Q: What does r2SCAN give for paired Ca-on-Y and Y-on-Ca antisites in CaYPd4Al2 in P-6m2 (charge: 0)?
A: The defect formation energy E_form of a closely spaced antisite pair is 0.05 eV.

Task: estimate the r2SCAN result for paired La-on-Ta and Ta-on-La antisites in LaTa3O9 in P2_1/m (charge: 0).
Answer: defect formation energy E_form of a closely spaced antisite pair 5.00 eV

Task: estimate the r2SCAN result for paired Ge-on-Ir and Ir-on-Ge antisites in SmIr2Ge2 in P4/nmm (charge: 0).
Answer: defect formation energy E_form of a closely spaced antisite pair 1.77 eV

Task: estimate the r2SCAN+rVV10 result for paired O-on-P and P-on-O antisites in vanadyl phosphate in P4/n (charge: 0) (remark: ends as another defect, in which an exchanged atom lies far from the site that it was given).
Answer: defect formation energy E_form of a closely spaced antisite pair 7.96 eV